{"formula": "Ga2NAs", "sg": "P3m1", "case": "(0001) plane strained biaxially by +1%", "xc": "DFT-PBEsol", "volume [Å³ per atom]": 16.9}